First-principles data

Crystal & Symmetry & System & Theory & Remark & Result \\
\hline
In$_{3}$AlP$_{4}$ & No. 215 & phosphorus-on-indium antisite defect & r²SCAN with HSE06 band edges & - & emission bandwidth at 300 K for hole capture by a center of charge +1 0.30 eV \\
Ba$_{4}$Ga$_{2}$O$_{7}$ & No. 14 & tin incorporated on the gallium sublattice, reduced coordinates (0.07, 0.07, 0.2), position 4e & r²SCAN with HSE06 band edges & further charges may be stable & emission bandwidth at 300 K for hole capture by a center of charge -1 0.65 eV \\
GaAl3P4 & P-43m & P on Ga's site & r²SCAN with HSE06 band edges & - & photoluminescence linewidth at 300 K for recombination of a conduction-band electron with the defect in charge state +2 0.29 eV \\
scheelite-type zirconium orthosilicate & - & silicon-on-zirconium antisite defect & r²SCAN with HSE06 band edges & further charges may be stable & emission bandwidth at 300 K for hole capture by a center of charge -1 0.79 eV \\
zinc-blende ZnS & - & sulfur self-interstitial & HSE06 & - & photoluminescence linewidth at 300 K for recombination of a conduction-band electron with the defect in charge state +1 0.41 eV \\
BaGa(BO$_{3}$)F$_{2}$ & No. 176 & vacant barium site & r²SCAN with HSE06 band edges & - & photoluminescence linewidth at 300 K for recombination of a conduction-band electron with the defect in charge state -1 0.87 eV \\
hafnium germanate & No. 88 & nitrogen incorporated on the oxygen sublattice & HSE06 & further charges may be stable & photoluminescence linewidth at 300 K for recombination of a conduction-band electron with the defect in charge state 0 0.75 eV \\
Al2Se3 & Cc & Br on Se's site, site 4a at 0.14 0.42 0.36 & r²SCAN+rVV10 with HSE06 band edges & - & emission bandwidth at 300 K for hole capture by a center of charge -1 0.51 eV \\
YAP (yttrium orthoaluminate) & - & vacant aluminum site & r²SCAN with HSE06 band edges & - & photoluminescence linewidth at 300 K for recombination of a conduction-band electron with the defect in charge state -2 0.67 eV \\
BiTa$_{7}$O$_{19}$ & No. 188 & nickel incorporated on the tantalum sublattice, Wyckoff position 2c at (1/3, 2/3, 0) & r²SCAN with HSE06 band edges & further charges may be stable & photoluminescence linewidth at 300 K for recombination of a conduction-band electron with the defect in charge state -2 0.65 eV \\
Mg3ZnTe4 & P-43m & F on Te's site & r²SCAN+rVV10 with HSE06 band edges & - & emission bandwidth at 300 K for hole capture by a center of charge -1 0.48 eV \\
strontium pyrovanadate & No. 12 & chlorine incorporated on the oxygen sublattice, 2c lattice site at (0, 0, 0.5) in reduced coordinates & r²SCAN with HSE06 band edges & further charges may be stable & emission bandwidth at 300 K for hole capture by a center of charge 0 0.66 eV \\